When Y2Cu2O5 (space group P42/m) is calculated with DFT (r2SCAN), the theoretical band gap is 0.00 eV.
When electrons as charge carriers in Ag2AuPS4 (space group Fmm2) is calculated with HSE06+SOC, the Seebeck coefficient at 300 K (doping 1e+18 per cm³) is -341 μV/K, the Seebeck coefficient at 300 K (doping 1e+19 per cm³) is -158 μV/K, the Seebeck coefficient at 300 K (doping 1e+20 per cm³) is -56 μV/K and the Seebeck coefficient at 300 K (doping 1e+21 per cm³) is -40 μV/K.
When Li2In2TeS3 (space group C2) is calculated with r2SCAN+rVV10 shifted to the HSE06 gap, the refractive index at 589 nm (at 29° from a) is 2.43, the refractive index at 589 nm (along b) is 2.47 and the refractive index at 589 nm (at 55° from c) is 2.47.
When Ba4Te2I3 (space group Immm) is calculated with DFT (r2SCAN), the shear modulus is 8 GPa and the Young's modulus is 22 GPa.
When Ca2MgSe3 (100) (space group Immm) (film thickness 8.1 Å) is calculated with r2SCAN+D3(BJ)-ATM, the surface electron affinity is 2.86 eV.
When H4N2SO2 (space group Fdd2) is calculated with r2SCAN+rVV10, the elastic constant (C11) is 49.1 GPa, the elastic constant (C12) is 16.8 GPa, the elastic constant (C13) is 11.7 GPa, the elastic constant (C22) is 39.3 GPa, the elastic constant (C23) is 16.2 GPa and the elastic constant (C33) is 27.5 GPa.
We ran DFT (r2SCAN) on AgBi2RhO6 (space group R3) and found that its energy above hull is 61 meV/atom, its cohesive energy is 3.91 eV/atom, its density is 8.54 g/cm³ and its formation energy with spin-orbit coupling is -0.828 eV/atom.
We ran r2SCAN+D3(BJ) on Pt2PdTe6 (space group P-31m) and found that its formation energy is -0.40 eV/atom.
We ran r2SCAN+U on MnTe6O13 (space group R-3) and found that its rms displacement along one axis at 298 K (Mn) is 0.089 Å, its rms displacement along one axis at 298 K (Te) is 0.092 Å and its rms displacement along one axis at 298 K (O) is 0.112 Å.
We ran DFT (r2SCAN) on the (012) surface of Hf3CN (space group Fddd) and found that its surface energy is 2.30 J/m2.
When Ti3CSb (space group Cmcm) is calculated with DFT (r2SCAN), the interband ε2 (3 eV) is 13 and the interband ε2 (5 eV) is 12.
When Ca3YTe4 (space group C2/m) is calculated with DFT (r2SCAN), the density is 4.77 g/cm³, the energy above competing phases is 26 meV/atom, the cohesive energy is 4.24 eV/atom and the states at Fermi level is 0.31 per eV per atom.
When TiTc3O12 (space group R3m) (double counting: following, bands: pbesol, kelvin: 600) is calculated with PBEsol+DMFT at 600 K, paramagnetic, the paramagnet's gap by DMFT is 0.0 eV, the mass enhancement by DMFT is 1.09, the electronic heat capacity coefficient γ by DMFT, per formula unit is 12.5 mJ/(mol K²), the paramagnet's largest lasting local moment along one axis by DMFT is 0.09 μB and the largest instantaneous local moment along one axis by DMFT is 1.66 μB.
When Mg2Pd4Zn3 (space group C2/m) is calculated with DFT (r2SCAN), the density is 8.40 g/cm³.
We ran DFT (r2SCAN) on Na5BiO5 (space group C2/m) and found that its formation energy is -1.52 eV/atom.
We ran DFT (r2SCAN) on Ba2Fe2OS2F2 (space group I4/mmm) (at 300 K) and found that its lattice thermal conductivity (a) is 3.9 W/(m K), its lattice thermal conductivity (b) is 3.9 W/(m K) and its lattice thermal conductivity (c) is 2.0 W/(m K).